Computed values

When orthorhombic La₃Zn₁₁ (Immm, no. 71) is calculated with DFT (r2SCAN), the conventional cell volume (28 atoms) is 539.6 Å³ and the volume per atom is 19.27 Å³.
We ran SevenNet-l3i5 (machine-learned potential) on monoclinic InCu₇O₄ (C2/m, no. 12) (remark: doubtful: it relaxed to a cell whose proportions differ from the given one's by over 8%) and found that its conventional cell volume is 328.7 Å³ and its number of formula units Z is 2.
We ran GFN1-xTB (tight binding) on InGaN2 (R-3m) and found that its conventional cell volume (hexagonal axes) is 151.0 Å³, its number of formula units Z is 3 and its volume per atom is 12.59 Å³.
When orthorhombic Rb₃Ti₃O(PO₄)₃(P₂O₇) (Pca2₁, no. 29) is calculated with DFT-PBE, the conventional cell volume (124 atoms) is 1787 Å³.
When hexagonal KLi₂Gd₂As₃ (P-6m2, no. 187) is calculated with DFT (r2SCAN), the conventional cell volume is 192.7 Å³ and the number of formula units Z is 1.
We ran DFT-PBEsol on orthorhombic BeTl₂TiTe₄ (Fmm2, no. 42) and found that its conventional cell volume (96 atoms) is 2721 Å³.
We ran DFT-PBEsol on triclinic Ag₂AlBTe₃Se (P1, no. 1) and found that its conventional cell volume is 201.5 Å³ and its number of formula units Z is 1.
When monoclinic KC₆OF₅·2H₂O (C2/c, no. 15) is calculated with r²SCAN+rVV10, the conventional cell volume is 830.7 Å³ and the number of atoms in the cell is 76.
We ran DFT-PBE on trigonal Ba₂SrTi₃O₉ (P-3m1, no. 164) and found that its conventional cell volume (15 atoms) is 192.5 Å³.
We ran MACE-MPA-0 (machine-learned potential) on rhombohedral HfTa₂MoC₄ (R3m, no. 160) and found that its conventional cell volume (hexagonal axes) is 270.1 Å³, its number of formula units Z is 3 and its volume per atom is 11.25 Å³.
When tetragonal TlAlSe₂ (I4/mcm, no. 140) is calculated with r²SCAN+rVV10, the conventional cell volume (16 atoms) is 413.8 Å³ and the volume per atom is 25.86 Å³.
We ran DFT-PBE on triclinic YScIn₂N₄ (P-1, no. 2) and found that its conventional cell volume is 209.9 Å³ and its number of formula units Z is 2.
We ran DFT-PBEsol on orthorhombic LaNi₂AsN (Cmcm, no. 63) and found that its conventional cell volume (Z = 4) is 284.4 Å³.
When orthorhombic La₂RuN₃ (Immm, no. 71) is calculated with DFT (r2SCAN), the conventional cell volume (Z = 2) is 186.4 Å³.
When tetragonal gadolinium cuprate (I4/mmm, no. 139) is calculated with PET-OMat-S (machine-learned potential), the conventional cell volume is 182.4 Å³ and the number of formula units Z is 2.
We ran GFN1-xTB (tight binding) on B3 titanium monocarbide and found that its conventional cell volume (8 atoms) is 95.74 Å³ and its volume per atom is 11.97 Å³.
When tetragonal Ti₂Ga (I4/mcm, no. 140) is calculated with DFT-PBE, the conventional cell volume (12 atoms) is 200.5 Å³.
When orthorhombic PdSn₂ (Pnnm, no. 58) is calculated with optB88-vdW, the conventional cell volume (Z = 2) is 139.9 Å³ and the volume per atom is 23.32 Å³.
When zinc-blende InSb (F-43m) is calculated with DFT (LDA), the conventional cell volume (Z = 4) is 267.8 Å³.
We ran r²SCAN+rVV10 on CaBrCl (Pca21) and found that its conventional cell volume is 354.7 Å³ and its number of formula units Z is 4.
We ran GAM on LiOsF6 (P312) and found that its conventional cell volume (Z = 1) is 102.4 Å³.
When rhombohedral Sn₅Ge₂Si₃ (R3m, no. 160) is calculated with DFT-PBEsol, the conventional cell volume (hexagonal axes, 30 atoms) is 827.4 Å³ and the volume per atom is 27.58 Å³.
We ran DFT-PBEsol on rhombohedral Ta₅C₃Sb₂ (R-3m, no. 166) and found that its conventional cell volume (hexagonal axes) is 435.1 Å³ and its number of atoms in the cell is 30.
We ran r²SCANh on orthorhombic Na₂CuAs (Cmcm, no. 63) and found that its conventional cell volume (Z = 4) is 331.7 Å³.
When Sr2IrPtN2 (Pmmm) is calculated with r²SCAN+SOC, the conventional cell volume is 112.0 Å³, the number of atoms in the cell is 6 and the volume per atom is 18.67 Å³.
We ran DFT (r2SCAN) on Pt2Ti3Mo2N4 (P-3m1) and found that its conventional cell volume is 124.1 Å³, its number of atoms in the cell is 11 and its volume per atom is 11.28 Å³.
When trigonal In₃ScN₄ (P3m1, no. 156) is calculated with DFT (r2SCAN), the conventional cell volume is 122.2 Å³, the number of formula units Z is 1 and the volume per atom is 15.27 Å³.
We ran DFT-PBE on Ta6Si2B (Amm2) and found that its conventional cell volume (18 atoms) is 280.1 Å³.
When tetragonal Co₃Ni₄ (I4/mmm, no. 139) is calculated with PET-OMat-S (machine-learned potential), the conventional cell volume (Z = 2) is 151.0 Å³.
When hexagonal BiTeF (P6₃mc, no. 186) is calculated with PBE+D3(BJ), the conventional cell volume is 160.2 Å³, the number of formula units Z is 2 and the volume per atom is 26.69 Å³.
When CrRu4 (I4/m) is calculated with DFT (r2SCAN), the conventional cell volume (Z = 2) is 132.4 Å³ and the volume per atom is 13.24 Å³.
We ran GAM on orthorhombic WTa₃ (Cmmm, no. 65) and found that its conventional cell volume is 141.0 Å³, its number of formula units Z is 2 and its volume per atom is 17.63 Å³.